Calculated properties

Within DFT-r2SCAN, tau-Co₂₁Al₂B₆ is found to have a unit cell volume (116 atoms) of 1121 Å³ and a volume per atom of 9.660 Å³.
Within SevenNet-0 (machine-learned potential), Mn₂NiZnAl₄ (No. 47) is found to have a unit cell volume (Z = 1) of 107.6 Å³.
Within MACE-MPA-0 (machine-learned potential), Ru₂Pt₂GeSi₃ (No. 6) is found to have a unit cell volume (8 atoms) of 119.2 Å³.
Within DFT-PBEsol, ScCd₃AlO₆ (No. 160) is found to have a unit cell volume (hexagonal axes, Z = 3) of 435.7 Å³.
Sr₂Pd₄Bi₃ (No. 64) was studied in DFT-r2SCAN, where its unit cell volume (Z = 4) equals 855.7 Å³.
Sc₄Be₃Ge₄ (No. 156) was studied in DFT-r2SCAN, where its unit cell volume equals 183.1 Å³ and its number of formula units Z equals 1.
Ru₄GeSi₃ (No. 146) was studied in MACE-MPA-0 (machine-learned potential), where its unit cell volume (hexagonal axes) equals 325.3 Å³ and its number of formula units Z equals 3.
Within r²SCAN+rVV10, Pb2ReF8 (P-1) is found to have a unit cell volume (Z = 1) of 154.8 Å³ and a volume per atom of 14.07 Å³.
Within PET-MAD-S 1.6 (machine-learned potential), BaPb₃ (No. 166) is found to have a unit cell volume (hexagonal axes) of 1235 Å³ and a number of formula units Z of 9.
Within DFT-PBEsol, In3P2As (P3m1) is found to have a unit cell volume of 157.9 Å³ and a number of formula units Z of 1.
Within DFT-PBEsol, Au₃Sn (No. 59) is found to have a unit cell volume of 148.2 Å³ and a number of formula units Z of 2.
Cd₃Ga₂ (No. 164) was studied in DFT-r2SCAN, where its unit cell volume (Z = 1) equals 110.9 Å³.